| Crystal | Space group | System | Method | Result |
|---|---|---|---|---|
| Y4RhTe2Se | P2/m | - | r2SCAN+rVV10 | resistivity times mean free path along worst axis 30.1 ×10⁻¹⁶ Ω m² |
| colquiriite-type LiSrGaF₆ | - | - | DFT-r2SCAN | electron effective mass 0.59 m_e |
| Ba3Au4Zn2Al2 | P-3m1 | - | DFT-r2SCAN | interband ε2 (0.5 eV) 72; interband ε2 (0.75 eV) 38; interband ε2 (1 eV) 29; interband ε2 (1.25 eV) 18; interband ε2 (1.5 eV) 18; interband ε2 (2 eV) 13 |
| Au1 Cs1 Te2 Zn1 | Cmme | - | DFT-r2SCAN | mean electronic relative permittivity 5.860; long-wavelength refractive index (mean over directions) 2.421 |
| Ga2 Ge1 La8 | C2/m | - | DFT-r2SCAN | field gradient Vzz (Ga) -2.78 ×10²¹ V/m²; field gradient's asymmetry (Ga) 0.26; quadrupole coupling size (Ga) 11.5 MHz; highest NQR line (Ga) 5.81 MHz; field gradient Vzz (Ge) 4.92 ×10²¹ V/m²; field gradient's asymmetry (Ge) 0.15 |
| Ca2 Cr2 O7 | C2/m | - | r2SCAN+U | magnetic moment 0.0 μB/atom |
| C₁₂H₁₂AgNO₃S | P2₁ | - | DFT-HSE06 | computed band gap 3.9 eV |
| Al2 Nb1 O8 V1 | Pmma | biaxial ε_∥ = +1.2%, (001) plane | DFT-r2SCAN | volume 12 Å³/atom |